{"compound": "SrFI/BiClTe bilayer", "method": "r²SCAN+rVV10 with HSE06 band edges", "remark": "this method failed a lab check: barrier for holes", "valence-band edge of BiClTe above that of SrFI [eV]": 1.27}
{"compound": "PbI2/phosphorene bilayer", "method": "r²SCAN+rVV10 with HSE06 band edges", "remark": "this method failed a lab check: barrier for holes", "valence-band edge of phosphorene above that of PbI2 [eV]": 1.409}
{"compound": "WS2/PbI2 bilayer", "method": "r²SCAN+rVV10 with HSE06 band edges", "remark": "this method failed a lab check: barrier for holes", "valence-band edge of PbI2 above that of WS2 [eV]": -0.942}
{"compound": "BiOCl/Sb2Te3 bilayer", "method": "r²SCAN+rVV10 with HSE06 band edges", "remark": "this method failed a lab check: barrier for holes", "valence-band edge of Sb2Te3 above that of BiOCl [eV]": 3.00}
{"compound": "WTeS/TiNBr bilayer", "method": "r²SCAN+rVV10 with HSE06 band edges", "remark": "this method failed a lab check: barrier for holes", "valence-band edge of TiNBr above that of WTeS [eV]": -0.914}
{"compound": "MoSe2/PbFI bilayer", "method": "r²SCAN+rVV10 with HSE06 band edges", "remark": "this method failed a lab check: barrier for holes", "valence-band edge of PbFI above that of MoSe2 [eV]": -1.386}
{"compound": "YOBr/In2Se3-down bilayer", "method": "r²SCAN+rVV10 with HSE06 band edges", "remark": "this method failed a lab check: barrier for holes", "valence-band edge of In2Se3-down above that of YOBr [eV]": 2.55}
{"compound": "PtSe2/arsenene bilayer", "method": "r²SCAN+rVV10 with HSE06 band edges", "remark": "this method failed a lab check: barrier for holes", "valence-band edge of arsenene above that of PtSe2 [eV]": 0.043}
{"compound": "ZrSSe/MoSeS bilayer", "method": "r²SCAN+rVV10 with HSE06 band edges", "remark": "this method failed a lab check: barrier for holes", "valence-band edge of MoSeS above that of ZrSSe [eV]": 0.029}
{"compound": "WSTe/GeSe bilayer", "method": "r²SCAN+rVV10 with HSE06 band edges", "remark": "this method failed a lab check: barrier for holes", "valence-band edge of GeSe above that of WSTe [eV]": -0.309}
{"compound": "PtTe2 on Mo0.5W0.5Se2", "method": "r²SCAN+rVV10 with HSE06 band edges", "remark": "this method failed a lab check: barrier for holes", "valence-band edge of Mo0.5W0.5Se2 above that of PtTe2 [eV]": -0.889}
{"compound": "CH/W0.25Mo0.75Se2 bilayer", "method": "r²SCAN+rVV10 with HSE06 band edges", "remark": "this method failed a lab check: barrier for holes", "valence-band edge of W0.25Mo0.75Se2 above that of CH [eV]": -0.137}
{"compound": "HfS2/ZrSe2 bilayer", "method": "r²SCAN+rVV10 with HSE06 band edges", "remark": "this method failed a lab check: barrier for holes", "valence-band edge of ZrSe2 above that of HfS2 [eV]": 0.873}